Simulation summary

r2SCAN gives Pt6Te5S (R32) a volume per atom of 21.1 Å^3/atom.
r2SCAN+rVV10 predicts that Si3Ge(112) (P-4m2) [diamond structure (110)] with a TiC(100) (Fm-3m) overlayer (remark: this method failed a lab check: work of separation) has a work per unit area to separate the interface into two free surfaces of 2.27 J/m2.
PBEsol predicts that CaZn3Al (I4mm) (external pressure of 2 GPa) has a calculated band gap of 0.00 eV.
r2SCAN gives a Ca3Nb4O12F2(12-32) slab (R-3m) a γ_surf of 1.04 J/m2.
r2SCAN gives NaTlIrF6 (P-31c) an EFG tensor eigenvalue Vzz for Na of 0.65 ×10²¹ V/m², a (Vxx − Vyy)/Vzz at the Na site of 0.00, a modulus of the sodium nuclear quadrupole coupling e²Qq/h of 1.63 MHz, a frequency of the uppermost Na NQR line of 0.817 MHz and a (Vxx − Vyy)/Vzz at the Tl site of 0.00.
r2SCAN predicts that Hf3NbRh2 (P4/mmm) has a Re(ε) at 633 nm of -7.4 and an imaginary part of the dielectric constant at a wavelength of 633 nm of 17.
r2SCAN gives Ba5(BO3)3(CN) (C222_1) (remark: signs depend on the cell's orientation) a bare electronic contribution to r63 of -0.21 pm/V, a bare electronic contribution to r52 of -0.22 pm/V and a bare electronic contribution to r41 of -0.22 pm/V.
r2SCAN predicts that a GaTi4N3(20-21) slab (P6_3/mmc) has a γ_surf of 2.28 J/m2.
r2SCAN predicts that SrAc2H4S2 (I4/mmm) (calculated at 300 K) has an ω at 50% κph accumulation (100 nm grains) of 71 1/cm and an ω at 90% κph accumulation (100 nm grains) of 126 1/cm.
r2SCAN gives Hf2TaMn3 (P6_3/mmc) an average vacancy-set energy of 2.81 eV.
r2SCAN predicts that the (0001) surface of AlB2-type BaGa2 (P6/mmm) (ending in 2 Ga over Ba) has an E_vac − EF of 4.74 eV.
r2SCAN gives Ti5Al2C3 MAX phase (ε_biax = +2% in the (11-20) plane) a volume per atom of 13.6 Å^3/atom.